Ag3PtGa3Ge2 [P-62m]; PET-MAD-S 1.6 (machine-learned potential) (remark: without LO-TO splitting); highest Γ-point phonon frequency 182 cm⁻¹
Cu3NbS4(110)/AlN(11-20); r²SCAN+rVV10; ideal work of separation 0.873 J/m^2; minimum interfacial distance 1.91 Å; interface dipole 0.838 eV
triclinic Sr2Cr3O8 [P-1]; r²SCAN+U; nearest-neighbour Cr–O distance 1.80 Å; nearest-neighbour Sr–O distance 2.41 Å
rhombohedral MgScAlO4 [R3m], (11-20) surface plane, MgScAlO4 termination above MgScAlO4; r2SCAN; bulk CBM minus lowest unoccupied surface-state energy 0.61 eV; mean tensile surface stress (τ11 + τ22)/2 1.2 N/m
Ba2Cd2As2O [P63/mmc]; r²SCAN+rVV10; volume per atom 25.5 Å³ per atom
tetragonal BaAg2S2 [I41/amd]; r²SCAN+rVV10; conduction-band effective mass parallel to the ab plane 0.81 m₀; me* along c 0.35 m₀
tetragonal Sr8PtBi5 [I-4], neutral Pt on the Bi site (site 1 of 2), 28-atom host supercell, chemical potentials taken from the elemental phases; PET-MAD-S 1.6 (machine-learned potential); formation energy E_f 0.92 eV
RhCuZnGa [Pmmm]; r2SCAN; number of electrons in occupied 4s states per Ga atom 1.3; band center ε_4s − EF of occupied Ga states -7.69 eV; number of electrons in occupied 4p states per Ga atom 2.6; band center ε_4p − EF of occupied Ga states -4.45 eV
2D heterostructure SnSe2/GaTe; r²SCAN+rVV10; Eb 12.19 meV/Å²; d_interlayer 3.656 Å; interface dipole 0.127 eV
orthorhombic Rb2PtS2 [Immm]; r²SCAN and r²SCAN+rVV10; electronic part of the relative permittivity (εel) 4.98; ionic dielectric constant 2.86; refraction index 2.23; birefringence 0.784; reflectivity below the band gap 0.145; clamped-ion polarisability 17.5 Å³ per formula unit
tetragonal Sr2NdCu2NbO8 [I4/mcm]; r2SCAN; μ_net without 4f moments 0.00 μB per formula unit
Ge5F12 [P21/c]; r²SCAN and r²SCAN+rVV10; static dielectric constant ε0 20.7
ScMgPd2Ga2 [P-3m1]; r2SCAN; Sc 3d projected DOS at the Fermi level (states/eV per Sc atom) 0.83; Pd 4d projected DOS at the Fermi level (states/eV per Pd atom) 0.21; Ga 4s projected DOS at the Fermi level (states/eV per Ga atom) 0.049; Ga 4p projected DOS at the Fermi level (states/eV per Ga atom) 0.53
monoclinic Y5BiSe4 [C2/m]; r²SCAN+rVV10; real part of the dielectric function at 633 nm -0.57; imaginary part of the dielectric function at 633 nm 3.4
rock salt GaN; LDA; ρ_calc 7.61 g/cm³; E_hull (compound itself excluded from the hull) 441 meV/atom; vs experiment: GaN (zincblende, wurtzite): density 6.1 g/cm³ (300 K)
hexagonal Sc3Ir2Sn3 [P-62m]; r2SCAN; mean Sc Bader volume 10.6 Å^3; mean Ir Bader volume 25.1 Å^3; mean Sn Bader volume 25.4 Å^3